Computed values

| Crystal | Space group | System | Method | Result |
|---|---|---|---|---|
| Mg2CoV2O8 (magnesium cobalt vanadium oxide) | Cmce, No. 64 | - | HSE06 | computed band-gap energy 3.68 eV |
| NaRhS2 (sodium rhodium sulfide) | P-3m1, No. 164 | +2% strain applied along the [11-20] axis | PBE0 | computed lowest direct bandgap 2.919 eV |